Calculations on AcPt3Zn2 (P6/mmm) with r2SCAN yield a nearest-neighbour Pt–Zn distance of 2.58 Å and a nearest-neighbour Ac–Zn distance of 3.26 Å.
Calculations on CaPt2GaGe (P4/nmm) with r2SCAN yield a nearest-neighbour Pt–Ge distance of 2.45 Å, a nearest-neighbour Pt–Ga distance of 2.55 Å and a nearest-neighbour Ca–Pt distance of 3.20 Å.
With r2SCAN, we obtain for Mn$_{3}$Pd$_{12}$Ga (#123) a nearest-neighbour Pd–Ga distance of 2.73 Å, a smallest palladium–palladium separation d$_{min}$ of 2.73 Å and a nearest-neighbour Mn–Pd distance of 2.76 Å.
With r2SCAN, we obtain for Ti$_{2}$Co$_{4}$Ga$_{3}$ (#164) a smallest cobalt–cobalt separation d$_{min}$ of 2.36 Å, a nearest-neighbour Co–Ga distance of 2.40 Å and a nearest-neighbour Ti–Co distance of 2.45 Å.
With r2SCAN, we obtain for Ag$_{6}$OF$_{4}$ (#9) a nearest-neighbour Ag–O distance of 2.04 Å and a nearest-neighbour Ag–F distance of 2.09 Å.
Calculations on Hf$_{2}$ZrZnN (#63) with r2SCAN yield a nearest-neighbour Hf–N distance of 2.24 Å, a nearest-neighbour Zr–N distance of 2.28 Å and a nearest-neighbour Zr–Zn distance of 2.79 Å.
With r2SCAN, we obtain for Sr$_{2}$RuPt$_{3}$Ge$_{4}$ (#115) a nearest-neighbour Pt–Ge distance of 2.51 Å, a nearest-neighbour Ru–Ge distance of 2.51 Å and a nearest-neighbour Sr–Pt distance of 3.29 Å.
With r²SCAN+rVV10, we obtain for chromium tritelluride (CrTe$_{3}$) (#14) a nearest-neighbour Cr–Te distance of 2.72 Å.
Calculations on Sr$_{6}$Nb$_{2}$O$_{11}$ (#1) with r2SCAN yield a nearest-neighbour Nb–O distance of 1.87 Å and a nearest-neighbour Sr–O distance of 2.40 Å.
Calculations on LiBa$_{3}$RhO$_{6}$ (#15) with r2SCAN yield a nearest-neighbour Rh–O distance of 1.93 Å, a nearest-neighbour Li–O distance of 2.18 Å and a nearest-neighbour Ba–O distance of 2.62 Å.
With r2SCAN, we obtain for Y$_{3}$Rh$_{7}$P$_{2}$ (#65) a nearest-neighbour Rh–P distance of 2.25 Å and a nearest-neighbour Y–Rh distance of 2.84 Å.
Calculations on Sc$_{6}$Pd$_{5}$Sn (#65) with r2SCAN yield a nearest-neighbour Sc–Pd distance of 2.81 Å and a nearest-neighbour Sc–Sn distance of 2.95 Å.
With r²SCAN+rVV10, we obtain for Ba$_{2}$AgSb (#225) a nearest-neighbour Ba–Ag distance of 3.58 Å and a nearest-neighbour Ba–Sb distance of 3.58 Å.
Calculations on gadolinium zirconate (Gd$_{2}$Zr$_{2}$O$_{7}$) (#14) with r2SCAN yield a nearest-neighbour Zr–O distance of 1.99 Å and a nearest-neighbour Gd–O distance of 2.27 Å.
Calculations on Li$_{4}$Tm$_{3}$ScSe$_{8}$ (#166) with r2SCAN yield a nearest-neighbour Sc–Se distance of 2.74 Å, a nearest-neighbour Li–Se distance of 2.80 Å and a nearest-neighbour Tm–Se distance of 2.80 Å.
Calculations on CsBr2F7 (P21/c) with r2SCAN yield a nearest-neighbour Br–F distance of 1.80 Å and a nearest-neighbour Cs–F distance of 3.05 Å.
With r2SCAN, we obtain for La$_{4}$ScAg$_{3}$ (#47) a nearest-neighbour La–Ag distance of 3.22 Å and a nearest-neighbour La–Sc distance of 3.32 Å.
With r2SCAN, we obtain for NiAgZn$_{6}$ (#123) a nearest-neighbour Ni–Zn distance of 2.59 Å, a smallest zinc–zinc separation d$_{min}$ of 2.59 Å and a nearest-neighbour Ag–Zn distance of 2.68 Å.
With r2SCAN, we obtain for La2YCu (P4mm) a nearest-neighbour Y–Cu distance of 2.99 Å, a nearest-neighbour La–Cu distance of 3.22 Å and a smallest lanthanum–lanthanum separation d$_{min}$ of 3.63 Å.
With r2SCAN, we obtain for ScNi$_{8}$Au$_{3}$ (#160) a smallest nickel–nickel separation d$_{min}$ of 2.38 Å, a nearest-neighbour Ni–Au distance of 2.77 Å and a nearest-neighbour Sc–Ni distance of 2.78 Å.
With r2SCAN, we obtain for FeCoP$_{2}$ (#11) a nearest-neighbour Fe–P distance of 2.18 Å and a nearest-neighbour Co–P distance of 2.21 Å.
Calculations on Ni$_{2}$Si(P$_{2}$O$_{7}$)$_{2}$ (#15) with r²SCAN+U yield a nearest-neighbour P–O distance of 1.48 Å, a nearest-neighbour Si–O distance of 1.60 Å and a nearest-neighbour Ni–O distance of 1.97 Å.
With r²SCAN+rVV10, we obtain for C$_{14}$H$_{13}$BN$_{6}$ORuS (#2) a nearest-neighbour Ru–C distance of 1.82 Å.
With r2SCAN, we obtain for Y5MgPd6 (Immm) a nearest-neighbour Y–Pd distance of 2.93 Å and a nearest-neighbour Mg–Pd distance of 2.99 Å.